Simulation summary

Calculations on Si on Hf's site next to a vacancy of Hf in HfO2 in Pca21 with hybrid DFT (HSE06) (remark: the host may rearrange around Si_Hf–v_Hf(-2)) yield a metastable trap level Et − Ev (2-/-) of 1.74 eV, a metastable trap depth Ec − Et (2-/-) of 4.34 eV, a metastable trap level Et − Ev (3-/2-) of 2.19 eV and a metastable trap depth Ec − Et (3-/2-) of 3.90 eV.

With hybrid DFT (HSE06), we obtain for an Y_Ca center in cubic CaF2 a metastable trap level Et − Ev (0/+) of 8.88 eV and a metastable trap depth Ec − Et (0/+) of 0.57 eV.

With DFT (r2SCAN), we obtain for the (S_O + S_O) complex in beta-Ga2O3 in C2/m, No. 12 a metastable trap level Et − Ev (2+/3+) of -0.27 eV, a metastable trap level Et − Ev (+/2+) of 1.47 eV and a metastable trap level Et − Ev (0/+) of 1.02 eV.

With hybrid DFT (HSE06), we obtain for the (V_Si + Ti_Hf) complex in HfSiO4 in I4_1/amd, No. 141 (remark: the host may rearrange around Ti_Hf–v_Si(+1); a lower state of Ti_Hf–v_Si(+1) may be missing; Ti_Hf–v_Si(0) can rearrange into a lower defect; the host may rearrange around Ti_Hf–v_Si(0); Ti_Hf–v_Si can rearrange into a lower defect) a metastable trap level Et − Ev (0/+) of 2.59 eV and a metastable trap depth Ec − Et (0/+) of 4.65 eV.